Calculated properties

Formula	Space group	System	Theory	Remark	Result
triclinic Cs2Ce3Br8	P-1, no. 2	-	r2SCAN+U	-	energy above hull 34 meV/atom; density 4.09 g/cm³
La3Co2Zn2	C2/m	-	PET-OMat-S (machine-learned potential)	-	energy of formation -0.2 eV per atom
monoclinic Pb3Te2Br2	C2/m, no. 12	-	PBEsol	-	lowest optical phonon at the zone centre (negative if imaginary) 38.83 cm⁻¹
VRhGe	Pnma	double counting: fixed, bands: r2scan, kelvin: 600	r2SCAN+DMFT at 600 K with a fixed double counting	-	magnetic ions' share of the states at the poorer edge of the gap by DMFT, taken as 0 if there is no gap or a wide band sets it 0.00 %
Cs2RuBr5Cl	I4mm	-	r2SCAN+rVV10	-	field gradient Vzz (Cs) -2.18 ×10²¹ V/m²; field gradient's asymmetry (Cs) 0.39; quadrupole coupling size (Cs) 0.180 MHz; highest NQR line (Cs) 0.038 MHz; field gradient Vzz (Ru) 19.6 ×10²¹ V/m²; field gradient's asymmetry (Ru) 0.00
orthorhombic FePt	Pmma, no. 51	-	r2SCAN	-	states at Fermi level with spin-orbit coupling 0.54 per eV per atom; cohesive energy with spin-orbit coupling 5.16 eV/atom
orthorhombic Cu3CrTe2S2	Cmm2, no. 35	-	r2SCAN	metallic, and in good metals electrons carry most of the heat	bulk over shear modulus 1.98; longitudinal sound speed 3.50 km/s; transverse sound speed 1.92 km/s; mean sound speed 2.14 km/s; Debye temperature 226 K; minimum lattice thermal conductivity 0.51 W/(m K)
orthorhombic Cs2MnPo2	Ibam, no. 72	-	r2SCAN	-	mean spins with what they induce (Mn) 4.9 μB